Simulation summary

La2 Ni1 O6 Rh1 [C2/m, #12] by r2SCAN+U → elastic stiffness constant C46 -29.0 GPa
Y6Co2Ir [C2/m] by r2SCAN → net magnetic moment μ 0.0 μB/atom
Al2 Fe1 Mn1 [Pmmm, #47], (010) slab, half a plane of Al termination above MnFe by r2SCAN → local magnetic moment of the topmost Mn atoms 3.78 Bohr magnetons, local magnetic moment of the topmost Fe atoms 2.24 Bohr magnetons
Al1 Sc2 Zn1 [P4/mmm, #123] by PBEsol → lowest zone-center optical phonon frequency (negative if imaginary) 152.4 1/cm
Sb2 Sr1 [P21/m, #11] by r2SCAN + spin-orbit coupling (remark: The undoped crystal's own electrons and holes change the coefficient by 10 μV/K or more up to 10¹⁹ per cm³ at 300 K, up to 10²⁰ at 600 K and up to 10²⁰ at 900 K, and the second set's often at heavier doping and lower temperature too. Those values, of which some even have their sign reversed, hang on the gap, and on giving electrons and holes the same relaxation time. r2SCAN usually makes a gap too narrow. HSE06 gives these bands a gap of 0.07 eV) → equilibrium electron-hole pair density of the undoped crystal at 300 K 5.4e+18 cm⁻³, equilibrium electron-hole pair density of the undoped crystal at 600 K 3.9e+19 cm⁻³, equilibrium electron-hole pair density of the undoped crystal at 900 K 1.1e+20 cm⁻³
zinc-blende CdSe [F-43m], interstitial Se, in the growth that favours it most by r2SCAN+rVV10 with HSE06 band edges → formation energy with the Fermi level at midgap 1.48 eV
TaW2N5 [P21/c] by r2SCAN → density ρ 11.98 g/cm^3, E_hull (compound itself excluded from the hull) 40 meV atom⁻¹, crystal binding energy relative to isolated atoms 6.72 eV/atom
Ca2 Ce1 S4 [Pbam, #55] by r2SCAN → mean net atomic charge of Ca from Bader analysis 1.54 e, mean net atomic charge of Ce from Bader analysis 1.98 e, mean net atomic charge of S from Bader analysis -1.27 e
Ir1 O6 Ra3 [C2/m, #12] by r2SCAN → largest spin magnetic moment in an atom-centered sphere 1.19 Bohr magnetons
zinc-blende BePo [F-43m] by r2SCAN → optical permittivity ε_opt 8.37, ionic dielectric constant 1.36, refractive index 2.89, birefringence 0.000, reflectivity below the band gap 0.237, electronic polarizability αe 8.58 Å³ per formula unit
Br1 H1 N2 Sr4 [R-3m, #166], at a temperature of 300 K by r2SCAN → cubic anharmonic force as a percentage of the harmonic force at classical thermal displacements 17, four-phonon share of heat-carrying phonon scattering in per cent 9, coherences' conductivity κC as a percentage of total lattice thermal conductivity 4
Mg2HfPd3 [Cmmm] by r2SCAN → theoretical E_gap with SO coupling 0.00 eV